First-principles data

Compound & Space group & Case & measured & Method & Result \\
\hline
Rh$_{6}$ZrSc & #194 & - & - & r2SCAN & formation energy relative to the convex hull 34 meV per atom; cohesion energy 5.95 eV atom⁻¹; DOS at E$_{F}$ 0.97 per eV per atom; band value of the electronic specific heat coefficient 18.32 mJ/(mol K²); mass per unit volume 10.4 g/cm³ \\
Co3Ga2Ge & Cmmm & - & - & r2SCAN & vibrational entropy at 50 K 10.8 J/(mol K); vibrational entropy at 100 K 51.6 J/(mol K); vibrational entropy at 200 K 129.0 J/(mol K); vibrational entropy at 298 K 183.0 J/(mol K); vibrational entropy at 600 K 283.8 J/(mol K); vibrational entropy at 1000 K 359.4 J/(mol K) \\
Zn$_{5}$Ba & #191 & - & - & r2SCAN & formation energy relative to the convex hull 80 meV per atom; cohesion energy 1.75 eV atom⁻¹; DOS at E$_{F}$ 0.42 per eV per atom; band value of the electronic specific heat coefficient 5.88 mJ/(mol K²); mass per unit volume 6.54 g/cm³ \\
Ni3Cu & P-6m2 & - & - & r2SCAN & formation energy relative to the convex hull 48 meV per atom; cohesion energy 4.41 eV atom⁻¹; DOS at E$_{F}$ 0.79 per eV per atom; band value of the electronic specific heat coefficient 7.44 mJ/(mol K²); mass per unit volume 9.24 g/cm³ \\
Ni$_{2}$YB$_{2}$ & #70 & - & - & PBEsol+DMFT & Sommerfeld coefficient γ 6.380 mJ/(mol K²) \\
NbMoPtAl5 & Pmm2 & - & - & PBEsol+DMFT & Sommerfeld coefficient γ 7.608 mJ/(mol K²) \\
Cu$_{2}$LiK$_{2}$Cl$_{6}$ & #12 & - & - & r²SCAN+rVV10 & formation energy relative to the convex hull 57 meV per atom; cohesion energy 3.30 eV atom⁻¹; DOS at E$_{F}$ 0.44 per eV per atom; band value of the electronic specific heat coefficient 11.4 mJ/(mol K²); mass per unit volume 2.66 g/cm³ \\
cubic CaF$_{2}$ & - & Immm starting geometry & linear thermal expansion coefficient = 18.9 10⁻⁶/K (Kodak Irtran 3), Grüneisen parameter = 1.68 (fluorite, thermodynamic, from thermal expansion, compressibility and specific heat), heat capacity = 67.03 J/(mol K), standard entropy = 68.87 J/(mol K) & PBEsol & lowest q = 0 optical phonon frequency ν$_{opt}$ (minus sign if imaginary) 249.9 cm⁻¹; direction-averaged CLTE at 300 K 19.05 ppm/K; Grüneisen γ(300 K) 1.811; constant-pressure heat capacity at 300 K 67.80 J/(mol K); entropy S at T = 298.15 K 69.66 J/(mol K) \\